First-principles data

Na2CuIrF7 in Imma was studied in r2SCAN, where its volume equals 13 Å³/atom. Within r2SCAN, Sc3HfZn8 in P3m1 is found to have a net moment of 0.2 μB/atom. Within PBEsol, Sr3MnN3 in P63/m (-0.5% biaxial strain in the (0001) plane) (remark: doubtful) is found to have a spin polarisation near the Fermi level of 53.93 %. Within r2SCAN with HSE06 band edges, oxygen substituting for nitrogen in YWN3 in P21/m (Wyckoff position 2e at (0.07, 0.25, 0.65), chemical potentials fixed by the host's decomposition products) (remark: further charges may be stable) is found to have a formation energy with Fermi level at valence band top (charge +1) of -1.24 eV, a formation energy with Fermi level at valence band top (charge 0) of 0.93 eV and a formation energy with Fermi level at valence band top (charge -1) of 4.04 eV. Within r2SCAN, Ni2SnGe in P-6m2 is found to have an electrons per atom (filled shells, Ni 3d) of 8.9, a band centre from the Fermi level (filled shells, Ni 3d) of -2.20 eV, an electrons per atom (filled shells, Sn 5s) of 1.5, a band centre from the Fermi level (filled shells, Sn 5s) of -7.60 eV, an electrons per atom (filled shells, Sn 5p) of 2.7 and a band centre from the Fermi level (filled shells, Sn 5p) of -3.57 eV. C11H9NO4 in P21 was studied in r2SCAN+rVV10, where its distance to the next valence band equals 0.00 eV. FeGeIrO6 in P-31c was studied in r2SCAN+U, where its log moment slope with log volume equals 0.21 and its hydrostatic bulk modulus equals 193 GPa. MnAgAu in I4mm was studied in r2SCAN, where its states at Fermi level with spin-orbit coupling equals 0.33 per eV per atom. Within HSE06, diffusion of sulfur-site chlorine via sulfur vacancies in zinc-blende ZnS (q=+3) (remark: The guest and the vacancy have formal charges of one sign, so they may repel, and be kept together only by the definition) is found to have a migration barrier (in all three dimensions) of 1.52 eV and a top of the highest hop in which the guest moves of 0.68 eV. Within PBEsol, the (100) facet of Ba2Sr3Pd in Immm (film thickness 6.6 Å) is found to have a work function of 2.6 eV. Within r2SCAN, ScZn5 in C2/m is found to have an electrons per atom (filled shells, Sc 3d) of 2.5, a band centre from the Fermi level (filled shells, Sc 3d) of -1.80 eV, an electrons per atom (filled shells, Zn 3d) of 10 and a band centre from the Fermi level (filled shells, Zn 3d) of -7.59 eV. Mg2MnRuAs2 in Ibam was studied in r2SCAN, where its electrons per atom (filled shells, As 4p) equals 4.3 and its band centre from the Fermi level (filled shells, As 4p) equals -4.27 eV.